Computed values

compound	method	remark	result
Hf2S (10-10) on Hf2Te (100)	r2SCAN+rVV10	-	work of separation W_sep 1.67 J m⁻²; d_min (film–substrate) 2.42 angstrom; contact potential difference 0.32 eV
CuZn(110) on BAs(110) (zinc blende structure)	r2SCAN+rVV10	this method failed its lab check	work of separation W_sep 1.70 J m⁻²; work of adhesion (capped at twice the metal surface energy) 1.70 J m⁻²; contact angle (CA) 87 deg
Na (110) on Mo3Al2C (100), coincidence cell 3	r2SCAN+rVV10	-	work of separation W_sep 1.35 J m⁻²; d_min (film–substrate) 2.53 angstrom; contact potential difference -1.42 eV
MoP (0001) on TiGe2 (001)	r2SCAN+rVV10	-	work of separation W_sep 4.60 J m⁻²; d_min (film–substrate) 2.45 angstrom; contact potential difference 0.05 eV